1. hexagonal Gd<sub>2</sub>NbB<sub>6</sub> (P6/mmm, no. 191): PBE unit cell volume 100.1 Å³, number of formula units Z 1
2. SrCaSe6 (P-4): LDA unit cell volume 183.0 Å³, number of formula units Z 1
3. rhombohedral Ga<sub>3</sub>Al<sub>2</sub>PAs<sub>4</sub> (R3m, no. 160): MACE-MPA-0 (machine-learned potential) unit cell volume (hexagonal axes) 689.6 Å³, number of formula units Z 3
4. trigonal Zn<sub>5</sub>In<sub>3</sub> (P3m1, no. 156): PBEsol unit cell volume 151.0 Å³, number of formula units Z 1, volume per atom 18.88 Å³
5. tetragonal yttrium(III) nitride (P4/nmm, no. 129): WC unit cell volume (4 atoms) 60.47 Å³, volume per atom 15.12 Å³
6. trigonal SrBiAsS<sub>6</sub> (P312, no. 149): r2SCAN unit cell volume (9 atoms) 233.1 Å³
7. CuPt-ordered In2SbAs (R3m): r2SCAN unit cell volume (hexagonal axes) 381.9 Å³, number of formula units Z 3
8. orthorhombic Nb<sub>3</sub>V<sub>3</sub>Ir<sub>2</sub> (Pmm2, no. 25): r2SCAN unit cell volume (8 atoms) 122.9 Å³, volume per atom 15.36 Å³
9. orthorhombic TiHfO<sub>4</sub> (Cmmm, no. 65): WC unit cell volume 136.8 Å³, number of formula units Z 2, volume per atom 11.40 Å³
10. hexagonal YPtAl (P-62m, no. 189): PET-OMAD-S (machine-learned potential) unit cell volume 173.1 Å³, number of formula units Z 3
11. cubic manganese monotelluride (Fm-3m, no. 225): PBE unit cell volume 189.4 Å³, number of atoms in the cell 8
12. Ta4Co3 (P6/mmm): MACE-MPA-0 (machine-learned potential) unit cell volume (Z = 1) 103.2 Å³, volume per atom 14.75 Å³
13. In2B6N5P3 (P3m1): GFN1-xTB (tight binding) unit cell volume 171.9 Å³, number of atoms in the cell 16, volume per atom 10.74 Å³
14. rhombohedral In<sub>3</sub>BP<sub>2</sub>As<sub>2</sub> (R3m, no. 160): PET-OMAD-S (machine-learned potential) unit cell volume (hexagonal axes) 554.6 Å³, number of formula units Z 3
15. tetragonal Ca<sub>2</sub>MnOsO<sub>6</sub> (I4/m, no. 87): PBE+U unit cell volume 245.0 Å³, number of atoms in the cell 20
16. cubic Mg<sub>2</sub>Cu (Fm-3m, no. 225): LDA unit cell volume 231.0 Å³, number of formula units Z 4
17. body-centered tetragonal zinc monoxide: BLYP unit cell volume (Z = 4) 106.2 Å³, volume per atom 13.27 Å³
18. Cu2GeTe3 (Cc): r2SCAN unit cell volume 643.4 Å³, number of formula units Z 4, volume per atom 26.81 Å³
19. hexagonal RbNdBeO<sub>3</sub> (P6<sub>3</sub>/mmc, no. 194): r2SCAN unit cell volume (Z = 2) 188.9 Å³
20. double perovskite Sr<sub>2</sub>YBiO<sub>6</sub>: PBE unit cell volume 304.8 Å³, number of atoms in the cell 20
21. monoclinic BeCN<sub>2</sub> (P2<sub>1</sub>/c, no. 14): r2SCAN unit cell volume 120.5 Å³, number of formula units Z 4
22. Ga2Al4N3As3 (P3m1): PBEsol unit cell volume 194.2 Å³, number of formula units Z 1, volume per atom 16.18 Å³
23. Ta5W3 (P4/mmm): PBEsol unit cell volume (8 atoms) 134.4 Å³
24. hexagonal In<sub>2</sub>NP (P-6m2, no. 187): PBE+D3(BJ) unit cell volume (Z = 1) 84.03 Å³